DFT results

| compound | space group | method | result |
|---|---|---|---|
| CdZnSe$_{2}$ | Pmc2$_{1}$, no. 26 | HSE06 hybrid DFT | unit cell volume 207.5 Å³; number of formula units Z 2 |
| Zn$_{2}$Pt$_{3}$O$_{8}$ | P4$_{3}$32, no. 212 | r2SCAN meta-GGA | unit cell volume (52 atoms) 611.0 Å³ |
| VHI | P6$_{3}$/mmc, no. 194 | DFT-LDA | unit cell volume 128.8 Å³; number of formula units Z 2; volume per atom 21.47 Å³ |
| Hf2CN | Cm | PET-OMAD-S (machine-learned potential) | unit cell volume (24 atoms) 283.5 Å³; volume per atom 11.81 Å³ |